- Pb2SSe [R-3m]: r²SCAN volume of the unit cell (hexagonal axes) 336.5 Å³, number of formula units Z 3
- TiNb2Mo3 [Amm2]: HSE06 volume of the unit cell 195.1 Å³, number of atoms in the cell 12
- ZnScAlO4 [Imma]: r²SCAN volume of the unit cell 297.7 Å³, number of formula units Z 4
- Cd3Zn3S4Se2 [C2/m]: r²SCAN volume of the unit cell 468.9 Å³, number of atoms in the cell 24, volume per atom 19.54 Å³
- LuAuAl [F-43m]: r²SCAN volume of the unit cell 271.4 Å³, number of atoms in the cell 12
- CaS2 [P6_3/mmc]: HSE06+D3 volume of the unit cell (Z = 2) 160.7 Å³
- InGaZnO4 [R3m]: PET-OMat-S (machine-learned potential) volume of the unit cell (hexagonal axes, Z = 3) 255.7 Å³
- HfGeO4 [Cmmm]: SevenNet-0+D3(BJ) (machine-learned potential) volume of the unit cell 132.5 Å³, number of formula units Z 2
- AuTaS2 [P6_3/mmc]: r²SCAN volume of the unit cell (Z = 2) 148.5 Å³, volume per atom 18.56 Å³
- KNaSi2O5 [P-1]: r2SCAN+rVV10 volume of the unit cell 251.8 Å³, number of formula units Z 2, volume per atom 13.99 Å³
- HfCr2 [Fd-3m]: HISS volume of the unit cell (24 atoms) 343.5 Å³
- W2Mo2S7Se [P3m1]: r2SCAN+D3(BJ) volume of the unit cell 218.6 Å³, number of formula units Z 1
- Ti4Ag3 [I4/mmm]: GAM volume of the unit cell (Z = 2) 252.0 Å³
- Mg4GaPb [P4/mmm]: r²SCAN volume of the unit cell (6 atoms) 146.2 Å³
- Mo2Ir3Co3 [P-6m2]: PBEsol volume of the unit cell 103.1 Å³, number of atoms in the cell 8
- RuZn7 [Fm-3m]: r²SCAN volume of the unit cell 439.4 Å³, number of atoms in the cell 32
- GaAlAsSb [P3m1]: PET-MAD-S 1.6 (machine-learned potential) volume of the unit cell (4 atoms) 104.6 Å³
- TlRbSe [F-43m]: LDA volume of the unit cell 429.1 Å³, number of formula units Z 4
- GaAlSb2 [R3m]: PBE volume of the unit cell (hexagonal axes, 12 atoms) 361.6 Å³
- Y2NiGaSn5 [Amm2]: PBEsol volume of the unit cell (Z = 2) 415.8 Å³
- NbAs [I4_1md]: LDA volume of the unit cell 136.6 Å³, number of formula units Z 4
- SrPd2SiSb [I4mm]: PBEsol volume of the unit cell (10 atoms) 203.9 Å³, volume per atom 20.39 Å³
- Cd4Se3S [P-43m]: PBEsol volume of the unit cell 216.9 Å³, number of atoms in the cell 8
- BaIrGe3 [I4mm]: r²SCAN volume of the unit cell 213.1 Å³, number of formula units Z 2
- PdCuPTe2 [Cmc2_1]: r²SCAN volume of the unit cell (20 atoms) 438.1 Å³
- InNbO4 [P2/c]: B3LYP volume of the unit cell 148.3 Å³, number of formula units Z 2
- Hf6PdSn2 [P-62m]: r²SCAN volume of the unit cell 190.8 Å³, number of formula units Z 1
- NaLiLu2(NO3)8 [P1]: HSE06 volume of the unit cell 460.8 Å³, number of atoms in the cell 36
- Mo3Au [Pm-3n]: HSE03 volume of the unit cell (Z = 2) 125.2 Å³
- ZnSiO3 ilmenite: PBEsol volume of the unit cell (hexagonal axes) 270.3 Å³, number of atoms in the cell 30
- FeCu8 [I4/mmm]: EAM (force field) volume of the unit cell (18 atoms) 213.4 Å³, volume per atom 11.85 Å³
- AlMoC2 [P-6m2]: PET-OMat-S (machine-learned potential) volume of the unit cell 46.58 Å³, number of atoms in the cell 4